First-principles data

MACE-MPA-0 (machine-learned potential) run on Mn4Rh4Ir3PtSi4 (P-43m) finished: bulk modulus = 221 GPa